First-principles data

r2SCAN + SOC run on SrAs [P-62m, hexagonal], hole carriers (remark: The undoped crystal's own electrons and holes change the coefficient by 10 μV/K or more up to 10¹⁸ per cm³ at 300 K, up to 10¹⁹ at 600 K and up to 10²⁰ at 900 K, and the second set's often at heavier doping and lower temperature too. Those values, of which some even have their sign reversed, hang on the gap, and on giving electrons and holes the same relaxation time. r2SCAN usually makes a gap too narrow. HSE06 gives these bands a gap of 0.55 eV) finished: thermoelectric power (TEP) at 600 K with doping of 1e+18 per cubic centimetre = -136 μV/K, thermoelectric power (TEP) at 600 K with doping of 1e+19 per cubic centimetre = 217 μV/K, thermoelectric power (TEP) at 600 K with doping of 1e+20 per cubic centimetre = 168 μV/K, thermoelectric power (TEP) at 600 K with doping of 1e+21 per cubic centimetre = 62 μV/K
HSE06 + SOC run on AlCuLa2S5 [Cmc21, orthorhombic], free carriers (electrons) finished: thermoelectric power (TEP) at 600 K with doping of 1e+18 per cubic centimetre = -545 μV/K, thermoelectric power (TEP) at 600 K with doping of 1e+19 per cubic centimetre = -348 μV/K, thermoelectric power (TEP) at 600 K with doping of 1e+20 per cubic centimetre = -163 μV/K, thermoelectric power (TEP) at 600 K with doping of 1e+21 per cubic centimetre = -40 μV/K